Calculated properties

Task: estimate the PET-OMat-S (machine-learned potential) result for Sn2CTe6 [C222, No. 21].
Answer: volume of the conventional unit cell (Z = 2) 812.8 Å³

Q: What does r2SCAN+rVV10 give for KPdAlCl6 [P-1, No. 2]?
A: The volume of the conventional unit cell is 505.3 Å³ and the number of atoms in the cell is 18.

Q: What does EAM (force field) give for Fe5CoPd4 [Cmmm]?
A: The volume of the conventional unit cell (20 atoms) is 260.4 Å³.

Task: estimate the DFT (PBE) result for W2AgPt [Pmm2, No. 25].
Answer: volume of the conventional unit cell (4 atoms) 63.86 Å³ and volume per atom 15.96 Å³

Task: estimate the PET-OMat-S (machine-learned potential) result for Fe2CoPt [Pmmm, No. 47].
Answer: volume of the conventional unit cell (4 atoms) 50.99 Å³

Q: What does SevenNet-0+D3(BJ) (machine-learned potential) give for Zn2AlIn3Si2N8 [C2, No. 5]?
A: The volume of the conventional unit cell is 393.3 Å³ and the number of atoms in the cell is 32.

Task: estimate the r2SCAN meta-GGA result for Na2MnNp2S6 [C2/m, No. 12].
Answer: volume of the conventional unit cell 531.1 Å³, number of atoms in the cell 22 and volume per atom 24.14 Å³

Task: estimate the r2SCAN meta-GGA result for CaC2 [I4/mmm, No. 139].
Answer: volume of the conventional unit cell (Z = 2) 95.58 Å³

Task: estimate the r2SCAN+rVV10 result for ZrBr3 [P63/mcm, No. 193].
Answer: volume of the conventional unit cell 244.6 Å³ and number of atoms in the cell 8

Task: estimate the N12 result for NaGeAs [R3m, No. 160].
Answer: volume of the conventional unit cell (hexagonal axes) 209.0 Å³ and number of formula units Z 3

Task: estimate the r2SCAN meta-GGA result for Ti5Si [R32].
Answer: volume of the conventional unit cell (hexagonal axes) 291.1 Å³, number of atoms in the cell 18 and volume per atom 16.17 Å³

Task: estimate the r2SCAN meta-GGA result for Sm2BiTe [R-3m, No. 166].
Answer: volume of the conventional unit cell (hexagonal axes) 384.5 Å³, number of formula units Z 3 and volume per atom 32.04 Å³

Task: estimate the r2SCAN meta-GGA result for CaMg2Al2N4 [Cm, No. 8].
Answer: volume of the conventional unit cell (18 atoms) 215.1 Å³ and volume per atom 11.95 Å³

Task: estimate the r2SCAN+rVV10 result for Cs2OsCl6 [I4/mmm, No. 139].
Answer: volume of the conventional unit cell 519.8 Å³ and number of formula units Z 2

Task: estimate the SCAN+rVV10 result for CrC [Cmcm, No. 63].
Answer: volume of the conventional unit cell (Z = 4) 64.05 Å³

Task: estimate the r2SCAN meta-GGA result for HfNiGa [P-62m, No. 189].
Answer: volume of the conventional unit cell 135.8 Å³ and number of formula units Z 3

Task: estimate the PET-OMAD-S (machine-learned potential) result for Pb4SSe2Te [C2/m].
Answer: volume of the conventional unit cell 462.6 Å³, number of formula units Z 2 and volume per atom 28.91 Å³

Q: What does PET-OMat-S (machine-learned potential) give for MgYCu2 [Fm-3m]?
A: The volume of the conventional unit cell is 293.0 Å³ and the number of formula units Z is 4.

Task: estimate the r2SCAN meta-GGA result for PtAg3 [P4/mmm, No. 123].
Answer: volume of the conventional unit cell 66.68 Å³ and number of atoms in the cell 4

Q: What does r2SCAN meta-GGA give for Ir2CoSi [Pnma, No. 62]?
A: The volume of the conventional unit cell (Z = 4) is 209.4 Å³ and the volume per atom is 13.09 Å³.

Task: estimate the rVV10 result for Ga2Se2S [Cm, No. 8].
Answer: volume of the conventional unit cell (Z = 4) 466.2 Å³

Task: estimate the HSE06 hybrid DFT result for Ti2Si [P4/nmm, No. 129].
Answer: volume of the conventional unit cell (6 atoms) 93.25 Å³ and volume per atom 15.54 Å³

Q: What does r2SCAN meta-GGA give for Cu3MgScS4 [P-43m]?
A: The volume of the conventional unit cell is 172.7 Å³ and the number of formula units Z is 1.

Task: estimate the MACE-MPA-0 (machine-learned potential) result for Mg4SSeTe2 [R3m].
Answer: volume of the conventional unit cell (hexagonal axes, 24 atoms) 711.7 Å³ and volume per atom 29.65 Å³